Calculated properties

La2Pt2Sn (space group P4/mbm) was studied in DFT-r2SCAN, where its unit cell volume equals 247.5 Å³, its number of formula units Z equals 2 and its volume per atom equals 24.75 Å³.
Within SCAN+rVV10, NaMg₂AlSeS₃ (space group Cm, monoclinic) is found to have a unit cell volume of 369.4 Å³, a number of formula units Z of 2 and a volume per atom of 23.09 Å³.
BaNi₂Si₂ (space group Cmcm, orthorhombic) was studied in DFT-r2SCAN, where its unit cell volume equals 394.4 Å³, its number of atoms in the cell equals 20 and its volume per atom equals 19.72 Å³.
tungsten trisulfide (space group Pm3̄m, cubic) was studied in SevenNet-0 (machine-learned potential), where its unit cell volume (4 atoms) equals 101.2 Å³ and its volume per atom equals 25.30 Å³.
Within DFT-r2SCAN, Ca2In (space group P63/mmc) is found to have a unit cell volume of 190.2 Å³ and a number of formula units Z of 2.
PtS2 (space group P-3m1) was studied in PBE+D3(BJ), where its unit cell volume (Z = 1) equals 51.80 Å³.
zinc-blende gallium phosphide (space group F4̄3m, cubic) was studied in TPSS, where its unit cell volume (Z = 4) equals 164.8 Å³.
Within DFT-r2SCAN, BaPdGa (space group P2₁3, cubic) is found to have a unit cell volume of 327.4 Å³ and a number of atoms in the cell of 12.